Task: estimate the PBE result for SrIr$_{2}$Be$_{2}$ in I4/mmm.
Answer: volume of the conventional unit cell 162.4 Å³ and number of atoms in the cell 10

Q: What does r2SCAN give for HgIn$_{15}$O$_{24}$ in P1?
A: The unit cell volume (80 atoms) is 1058 Å³.

Task: estimate the LDA result for Zr$_{3}$S$_{2}$Se$_{4}$ in R3.
Answer: unit cell volume (hexagonal axes, 27 atoms) 618.5 Å³

Q: What does r2SCAN give for CdPbAs$_{2}$ in P$\bar{4}$m2?
A: The cell volume (4 atoms) is 120.1 Å³.

Task: estimate the PBEsol result for MgZrRh in P4/nmm.
Answer: unit cell volume (Z = 2) 107.2 Å³ and volume per atom 17.86 Å³

Q: What does HSE12s give for PbGe$_{5}$Se$_{6}$ in P$\bar{6}$2m?
A: The unit cell volume is 285.0 Å³ and the number of formula units Z is 1.

Q: What does BLYP give for TiFeGa in I4mm?
A: The volume of the conventional unit cell (6 atoms) is 87.30 Å³ and the volume per atom is 14.55 Å³.

Task: estimate the PBE result for SnSi$_{2}$C$_{3}$ in Cm.
Answer: volume of the unit cell (Z = 4) 296.3 Å³

Q: What does PBEsol give for Sr$_{2}$HfTiN$_{4}$ in C2/m?
A: The conventional cell volume is 212.3 Å³ and the number of formula units Z is 2.

Q: What does PBEsol give for ZrVTe8 in P422?
A: The unit cell volume (Z = 1) is 285.1 Å³.

Task: estimate the r2SCAN result for Ac$_{2}$Mo$_{3}$Si$_{4}$ in P2$_{1}$/c.
Answer: unit cell volume 367.9 Å³, number of formula units Z 2 and volume per atom 20.44 Å³

Q: What does PET-OMat-S (machine-learned potential) give for WCrP$_{2}$ in P3m1?
A: The unit-cell volume (8 atoms) is 108.4 Å³ and the volume per atom is 13.55 Å³.

Q: What does r2SCAN give for Na2TiOS2 in P21/c?
A: The cell volume V is 491.5 Å³, the number of atoms in the cell is 24 and the volume per atom is 20.48 Å³.

Task: estimate the HSE06 result for Li$_{5}$MgNbP$_{4}$ in P$\bar{4}$2m.
Answer: volume of the conventional unit cell (Z = 1) 194.8 Å³ and volume per atom 17.71 Å³

Q: What does rVV10 give for SiGeS$_{2}$ in Cm?
A: The conventional cell volume is 187.7 Å³ and the number of formula units Z is 2.

Q: What does r2SCAN give for InAlO$_{3}$ in R3c?
A: The cell volume V (hexagonal axes) is 305.2 Å³ and the number of atoms in the cell is 30.

Task: estimate the r2SCAN result for KAgO in I4/mmm.
Answer: unit-cell volume (24 atoms) 527.0 Å³

Q: What does rSCAN give for Ta$_{3}$NbN$_{4}$ in C2?
A: The volume of the conventional unit cell (16 atoms) is 173.6 Å³ and the volume per atom is 10.85 Å³.

Q: What does PET-MAD-S 1.6 (machine-learned potential) give for Ag$_{2}$In$_{2}$Si in Cm?
A: The cell volume is 198.9 Å³ and the number of formula units Z is 2.

Task: estimate the PET-OMAD-S (machine-learned potential) result for RuRhPt$_{2}$ in P4/mmm.
Answer: volume of the conventional unit cell (Z = 1) 56.60 Å³ and volume per atom 14.15 Å³

Q: What does HSE06 give for NbRu$_{2}$Mo$_{3}$ in Amm2?
A: The unit cell volume is 182.0 Å³ and the number of atoms in the cell is 12.

Task: estimate the LDA result for TiMoAu in P4/nmm.
Answer: cell volume (6 atoms) 93.30 Å³

Task: estimate the PBE result for CuGaOS in P3m1.
Answer: cell volume V 63.37 Å³ and number of formula units Z 1

Q: What does r2SCAN give for In$_{3}$AlGa$_{2}$N$_{5}$As in Cm?
A: The unit cell volume is 358.6 Å³, the number of formula units Z is 2 and the volume per atom is 14.94 Å³.